## H2O5Si2 in C2
r2SCAN+rVV10, harmonic, at constant volume results
harmonic heat capacity at 298 K by r2SCAN: 117.9 J/(mol K)